Simulation summary

compound  functional  interface energy [J/m²]
Dy/BAs(001) contact  r2SCAN  -1.88
YIr/3C-SiC(100) contact  r2SCAN  1.51
Hf<sub>2</sub>Si/Si(111) contact, with interfacial Ir  r2SCAN  0.36
Rh3Se8 on AlN(0001)  r2SCAN  2.07
ZrSi<sub>2</sub>/BP(001) contact  r2SCAN  0.79
ErAs/InGaAs<sub>2</sub>(001) contact  r2SCAN  1.20
NiSi<sub>2</sub>/SiGe(110) contact  r2SCAN  0.977
Cd/CdS(10-10) contact  r2SCAN  0.46
ScPd/AlAs(001) contact  r2SCAN  0.31
ScAl<sub>3</sub>/AlGaAs<sub>2</sub>(110) contact  r2SCAN  -0.35
Cr<sub>3</sub>Ge/GaN(0001) contact  r2SCAN  1.94
NbSi<sub>2</sub>/AlGaAs<sub>2</sub>(001) contact  r2SCAN  1.50
NiB/AlGaN<sub>2</sub>(000-1) contact  r2SCAN  1.48
Pd<sub>2</sub>Ga/BeTe(001) contact  r2SCAN  0.76
MgAu/GaN(0001) contact  r2SCAN  1.25
AgZn/GaN(000-1) contact  r2SCAN  1.15
AuGa<sub>2</sub>/SiGe(100) contact  r2SCAN  0.82
ScAg/CdSe(10-10) contact  r2SCAN  -1.17
V<sub>2</sub>H/diamond(100) contact  r2SCAN  3.06
CuGa<sub>2</sub>/6H-SiC(000-1) contact  r2SCAN  1.03
RhSi on Si(111)  r2SCAN  0.98
HfB<sub>2</sub>/ZnO(0001) contact  r2SCAN  -2.57
Pd5In3 on CdZnTe2(001)  r2SCAN  0.85
Sc<sub>5</sub>Si<sub>3</sub>/Ge(100) contact  r2SCAN  -0.10
Sc<sub>3</sub>CoC<sub>4</sub>/AlN(10-10) contact  r2SCAN  1.72
NbB<sub>2</sub>/AlGaAs<sub>2</sub>(001) contact  r2SCAN  1.43
Ru/AlGaN<sub>2</sub>(0001) contact  r2SCAN  2.51
Nb<sub>5</sub>Si<sub>3</sub>/Si(100) contact, with interfacial Be  r2SCAN  1.48
NiSi<sub>2</sub>/GaP(100) contact  r2SCAN  0.37
NiZn/diamond(100) contact  r2SCAN  3.33
MoSi<sub>2</sub>/GaN(10-10) contact  r2SCAN  2.36
Be5Au on 4H-SiC(0001)  r2SCAN  1.32